Simulation summary

With r2SCAN, harmonic, we obtain for tetragonal Rb3W2Si2N8 (space group P-4m2) a r2SCAN first phonon gap ω_top/ω_bottom (no gap = 1) of 1.22, a r2SCAN zero-point vibrational energy of 71.8 meV atom⁻¹ and a vib. entropy (298 K, r2SCAN) of 381 J/(mol K).
With r2SCAN, harmonic, we obtain for monoclinic Pb3(PO4)2 (trilead bis(orthophosphate)) (space group C2/c) a r2SCAN first phonon gap ω_top/ω_bottom (no gap = 1) of 1.28, a r2SCAN zero-point vibrational energy of 73.4 meV atom⁻¹ and a vib. entropy (298 K, r2SCAN) of 334 J/(mol K). When it is measured, the standard entropy is 84.45 cal/(mol K) (single crystal, 298 K).
With r2SCAN, harmonic, we obtain for monoclinic MgBe2Te3 (space group Cc) a r2SCAN first phonon gap ω_top/ω_bottom (no gap = 1) of 1.7, a r2SCAN zero-point vibrational energy of 42.7 meV atom⁻¹ and a vib. entropy (298 K, r2SCAN) of 183.0 J/(mol K).
With r2SCAN, harmonic, we obtain for hexagonal LaCo2Al9 (space group P6/mmm) a r2SCAN first phonon gap ω_top/ω_bottom (no gap = 1) of 1.37, a r2SCAN zero-point vibrational energy of 45.8 meV atom⁻¹ and a vib. entropy (298 K, r2SCAN) of 306 J/(mol K).